DFT results

Q: What does r²SCAN give for Sc2PtGa3 (Fmmm)?
A: The intensity reflection coefficient at 450 nm is 49 %, the intensity reflection coefficient at 550 nm is 53 %, the intensity reflection coefficient at 633 nm is 54 % and the intensity reflection coefficient at 650 nm is 54 %.

Q: What does r²SCAN give for Mg3Pd12Te (P4/mmm)?
A: The intensity reflection coefficient at 450 nm is 60 %, the intensity reflection coefficient at 550 nm is 61 %, the intensity reflection coefficient at 633 nm is 59 % and the intensity reflection coefficient at 650 nm is 59 %.

Task: estimate the r²SCAN result for BaCa2LaCu (P4/mmm).
Answer: intensity reflection coefficient at 450 nm 53 %, intensity reflection coefficient at 550 nm 61 %, intensity reflection coefficient at 633 nm 61 % and intensity reflection coefficient at 650 nm 60 %

Task: estimate the r²SCAN result for SrMg3Rh2 (P6/mmm).
Answer: intensity reflection coefficient at 450 nm 49 %, intensity reflection coefficient at 550 nm 52 %, intensity reflection coefficient at 633 nm 52 % and intensity reflection coefficient at 650 nm 52 %